{"compound": "Hf4CoGe", "space_group": "I422", "method": "r2SCAN", "quadrupole coupling size (Co) [MHz]": 1.38, "highest NQR line (Co) [MHz]": 0.295, "field gradient Vzz (Ge) [×10²¹ V/m²]": 6.14, "field gradient's asymmetry (Ge)": 0.01, "quadrupole coupling size (Ge) [MHz]": 29.1, "highest NQR line (Ge) [MHz]": 4.85}